Computed values

Sb$_{3}$As$_{5}$O$_{12}$ in P1, No. 1 was studied in DFT (LDA), where its cell volume (Z = 1) equals 298.6 Å³.